{"compound": "BeCdGe2As4", "space_group": "I-42m", "system": "in the BeZnGe2As4 lattice", "method": "PET-OMat-S (machine-learned potential)", "minimum optical phonon frequency ω_min at the Γ point (imaginary modes negative) [cm⁻¹]": 57.36}
{"compound": "ordered Ga0.5Al0.5P", "space_group": "R-3m", "system": "(0001) in-plane biaxial strain of +1%", "method": "PET-OMAD-S (machine-learned potential)", "minimum optical phonon frequency ω_min at the Γ point (imaginary modes negative) [cm⁻¹]": 53.73}
{"compound": "CsLiSe", "space_group": "P42/mmc", "method": "hybrid DFT (HSE06)", "minimum optical phonon frequency ω_min at the Γ point (imaginary modes negative) [cm⁻¹]": -149.6}
{"compound": "Mg4LaY", "space_group": "F-43m", "method": "DFT-PBEsol", "minimum optical phonon frequency ω_min at the Γ point (imaginary modes negative) [cm⁻¹]": 72.23}